According to DFT (r2SCAN), SmFeN<sub>2</sub> in P4/mmm, No. 123 has a volume of the conventional unit cell of 49.16 Å³ and a number of atoms in the cell of 4.

At the SCAN level, MgGeAs2 in P3m1 shows a unit cell volume of 100.4 Å³ and a number of atoms in the cell of 4.

According to DFT (r2SCAN), CaGaAl in Pnma, No. 62 has a unit-cell volume (Z = 4) of 257.5 Å³.

At the r2SCAN+rVV10 level, KAgLaCl<sub>5</sub> in C2/c, No. 15 shows a unit cell volume (32 atoms) of 980.2 Å³.

At the DFT (PBEsol) level, C15 LaPt2 in Fd-3m shows a volume of the unit cell of 464.5 Å³ and a number of formula units Z of 8.

At the MACE-MPA-0+D3(BJ) (machine-learned potential) level, LiCd<sub>2</sub>GaTe<sub>4</sub> in I-42m, No. 121 shows a volume of the conventional unit cell of 510.8 Å³ and a number of atoms in the cell of 16.

According to DFT (PBE), C15 TiFe2 in Fd-3m has a volume of the unit cell of 307.7 Å³, a number of atoms in the cell of 24 and a volume per atom of 12.82 Å³.

According to hybrid DFT (HSE06), KPd<sub>2</sub>F<sub>6</sub> in R-3, No. 148 has a unit cell volume (hexagonal axes, 54 atoms) of 853.2 Å³.

At the hybrid DFT (HSE06) level, InAsO<sub>3</sub> in R3m, No. 160 shows a unit cell volume (hexagonal axes, Z = 3) of 234.8 Å³.

According to DFT (PBE), Cd<sub>5</sub>S<sub>4</sub>Se in C2/m, No. 12 has a unit cell volume (20 atoms) of 427.8 Å³ and a volume per atom of 21.39 Å³.

At the r2SCAN+rVV10 level, Sn<sub>2</sub>Sb in R-3m, No. 166 shows a cell volume V (hexagonal axes) of 606.8 Å³ and a number of formula units Z of 6.

According to DFT (r2SCAN), MnPd<sub>4</sub>Cu in P-1, No. 2 has a volume of the conventional unit cell of 86.28 Å³ and a number of formula units Z of 1.